When Sc5Cu4Ag [P4/mmm] is calculated with r²SCAN, the states at the Fermi level per eV per atom of its element (Sc 3d) is 0.80, the states at the Fermi level per eV per atom of its element (Cu 3d) is 0.11 and the states at the Fermi level per eV per atom of its element (Ag 4d) is 0.055.